First-principles data

r2SCAN+rVV10 run on SrTa4O11(11-20) on top of CaCrO4(110) finished: minimum atom–atom distance between film and substrate = 2.04 Å
r2SCAN+rVV10 run on Cu2CdSiTe4(110) on top of trigonal SiO2(10-11), fit 2 finished: minimum atom–atom distance between film and substrate = 1.68 Å
r2SCAN+rVV10 run on F-43m NiMnSb(110) on I41md TaAs(001) finished: minimum atom–atom distance between film and substrate = 2.40 Å, Φ(NiMnSb) − Φ(TaAs) = 0.20 eV
r2SCAN+rVV10 run on Ni3Sn4(100) on top of CaTa4O11(11-20) finished: minimum atom–atom distance between film and substrate = 1.84 Å
r2SCAN+rVV10 run on Sb2Te(0001) on top of SrNb2O6(011) finished: minimum atom–atom distance between film and substrate = 2.57 Å, interface dipole potential = 0.94 eV
r2SCAN+rVV10 run on Ta2GaC(0001) on top of WS2(0001) finished: minimum atom–atom distance between film and substrate = 2.50 Å, interface dipole potential = 0.432 eV
r2SCAN+rVV10 run on tetragonal YSi2(001) on top of cubic CdS(110) finished: minimum atom–atom distance between film and substrate = 2.54 Å, interface dipole potential = -0.190 eV
r2SCAN+rVV10 run on V2AlC(0001) on top of Ga2Te5(121) finished: minimum atom–atom distance between film and substrate = 2.52 Å, interface dipole potential = -0.220 eV